DFT results

| formula | symmetry | functional | result |
|---|---|---|---|
| orthorhombic scandium platinum telluride Sc5Pt2Te2 | Cmce, #64 | r²SCAN | unit cell volume 809.3 Å³; number of formula units Z 4 |
| monoclinic niobium tungsten molybdenum oxide Nb2WMo2O14 | C2/m, #12 | r2SCAN+rVV10 | conventional cell volume (38 atoms) 544.9 Å³ |
| orthorhombic CdAsP | Pna21, #33 | r2SCAN+rVV10 | conventional cell volume (12 atoms) 299.0 Å³; volume per atom 24.92 Å³ |
| TiGeSi4O12 | I-4 | r²SCAN | cell volume (36 atoms) 731.9 Å³ |